KTlHgSnTe$_4$ (I222); LDA (remark: doubtful: it includes the strain energy of another functional's geometry); E$_{mix}$ (ref. Tl$_2$HgSnTe$_4$ and K$_2$HgSnTe$_4$, both I$\bar{4}$2m) -6.089 meV per atom